Simulation summary

Q: What does PBEsol give for PdSrH4 in Immm, no. 71?
A: The lowest optical phonon at the zone centre (negative if imaginary) is 109.4 cm⁻¹, the mean electronic relative permittivity is 5.863 and the long-wavelength refractive index (mean over directions) is 2.421.

Task: estimate the PET-OMAD-S (machine-learned potential) result for TaWTi2C4 in R3m.
Answer: lowest optical phonon at the zone centre (negative if imaginary) 80.83 cm⁻¹

Q: What does PET-OMat-S (machine-learned potential) give for ZnCd3Se2Te2 in P3m1, no. 156?
A: The lowest optical phonon at the zone centre (negative if imaginary) is 28.23 cm⁻¹, the mean lattice thermal conductivity at 300 K is 4.664 W/(m K), the lattice thermal conductivity across the c axis at 300 K is 4.795 W/(m K), the lattice thermal conductivity along the c axis at 300 K is 4.402 W/(m K) and the mean lattice thermal conductivity at 300 K with a single isotope of each element is 4.743 W/(m K).

Task: estimate the PET-OMAD-S (machine-learned potential) result for fluorite-type Sn2Pt in Fm-3m, no. 225 (+1% biaxial strain in the (111) plane).
Answer: lowest optical phonon at the zone centre (negative if imaginary) 123.5 cm⁻¹